Calculated properties

* ordered Sc0.75Al0.25N (I4/mmm, tetragonal): GGA-PBEsol atomic volume 10.6 Å3/atom